Computed values

According to r²SCAN+U, Cs7Mn2F11 [I4/mmm] has a cell volume V (40 atoms) of 881.6 Å³.

According to r²SCAN, RbCuFeF<sub>6</sub> [P1] has a cell volume V of 277.2 Å³, a number of formula units Z of 2 and a volume per atom of 15.40 Å³.

At the r²SCAN level, MgInZrN3 [Pmma] shows a cell volume V (Z = 12) of 851.8 Å³.

At the r²SCAN level, Th<sub>4</sub>Mn<sub>2</sub>Ni<sub>8</sub>Be<sub>3</sub>Si<sub>3</sub>As<sub>4</sub>N<sub>4</sub> [I4/mmm] shows a cell volume V of 812.0 Å³ and a number of formula units Z of 2.

According to r²SCAN, MgCdSSe [P4/mmm] has a cell volume V of 82.43 Å³ and a number of formula units Z of 1.

At the r²SCAN level, Sr<sub>2</sub>LaZn<sub>6</sub> [P6/mmm] shows a cell volume V of 218.2 Å³ and a number of formula units Z of 1.

According to PBEsol, Mg<sub>6</sub>Al<sub>2</sub>N [Fm-3m] has a cell volume V (36 atoms) of 649.4 Å³.

At the r²SCAN+rVV10 level, Cu4CrSe5 [P-3m1] shows a cell volume V of 1394 Å³ and a number of atoms in the cell of 70.